Calculated properties

Compound; Symmetry; System; Theory; Remark; Static dielectric constant; expt.
AgIrS₂; No. 11; -; r2SCAN meta-GGA; -; 11; -
cubic ZrO2; Fm-3m; -; r2SCAN+D3(BJ)-ATM; -; 38; static permittivity 27.2 (cubic)
Bi₂O₂S (bismuth oxysulfide); No. 58; at p = 8 GPa; DFT (PBEsol); doubtful; 71; -
LaSO; No. 64; [100]–[001] shear strain: +1.2%; DFT (PBEsol); -; 16; -